DFT results

DFT-PBEsol run on Ba2Ca2Cu4BiSb3 [Cm] finished: unit cell volume (Z = 2) = 610.2 Å³
TM run on NbMnBa2O6 [Fm-3m, no. 225] (remark: not the ground state) finished: unit cell volume (40 atoms) = 529.7 Å³